Calculated properties

Q: What does ensemble Monte Carlo (on r2SCAN's valleys corrected by HSE06) give for NaAs [P21/c] (remark: with couplings borrowed from higher states)?
A: The drift velocity of electrons in an electric field of 100 kV/cm is 0.61 10⁷ cm/s.

Task: estimate the ensemble Monte Carlo (on r2SCAN's valleys corrected by HSE06) result for BeZn4S5 [I-4m2].
Answer: drift velocity of electrons in an electric field of 100 kV/cm 1.72 10⁷ cm/s

Task: estimate the ensemble Monte Carlo (on r2SCAN's valleys corrected by HSE06) result for Ga2Mg2Te5 [P-3m1].
Answer: drift velocity of electrons in an electric field of 100 kV/cm 0.81 10⁷ cm/s